DFT results

amorphous Al<sub>50</sub>N<sub>50</sub>, Ni-on-Al substitution (Ni<sub>Al</sub>), mean over sites | HSE06 (remark: this method failed its lab check in oxides; a learned potential made the glass) | (0/−) defect level above the top of the valence band: 1.05 eV | (0/−) defect level below the bottom of the conduction band: 2.47 eV | (−/2−) defect level above the top of the valence band: 3.13 eV | (−/2−) defect level below the bottom of the conduction band: 0.38 eV
Cs1 Rb1 Se1 Si1 Te2 (C2/m, No. 12) | r2SCAN+rVV10 | splitting of the top two valence bands: 0.00 eV
K1 Li1 Mo4 Nd2 O16 (C2/c, No. 15) | HSE06 (remark: 4f levels left out) | calculated band gap: 4.8 eV
Cu1 Pt1 Te4 (P2/m, No. 10) | r2SCAN+rVV10 | unscreened Drude plasma energy: 4.64 eV | lowest of the three principal unscreened plasma energies: 4.57 eV | energy of the lowest plasmon mode: 18.22 eV | localised surface plasmon Q factor (−ε<sub>1</sub>/ε<sub>2</sub>) for 633 nm light: 0.70 | solar absorptance at zero transmittance: 30 % | T<sub>vis</sub> of a 10 nm film: 21 %
Nb3 Pt1 S8 (P-3m1, No. 164) | rVV10 | D<sub>calc</sub>: 5.001 g/cm^3 | avg. NN distance r<sub>NN</sub>: 2.492 Å | unit-cell parameter a: 6.961 Å | lattice constant c: 5.779 Å | mean interatomic distance between platinum and its 6 nearest neighbouring atoms: 2.482 Å | mean interatomic distance between niobium and its 6 nearest neighbouring atoms: 2.504 Å
Co1 La8 Pt2 Ru1 (P2/m, No. 10) | r²SCAN | Co-site V<sub>zz</sub>: 4.66 ×10²¹ V/m² | Co quadrupolar asymmetry parameter η<sub>Q</sub>: 0.73 | abs(C<sub>Q</sub>) for Co: 47.3 MHz | highest Co NQR frequency: 9.57 MHz | Ru-site V<sub>zz</sub>: 8.27 ×10²¹ V/m² | Ru quadrupolar asymmetry parameter η<sub>Q</sub>: 0.50
cubic GdCu<sub>5</sub> | r²SCAN | bulk elastic modulus: 120 GPa
SrSc4Al5 (P4/mmm) | r²SCAN | real part of the dielectric function at 633 nm: -0.40 | imaginary part of the dielectric function at 633 nm: 25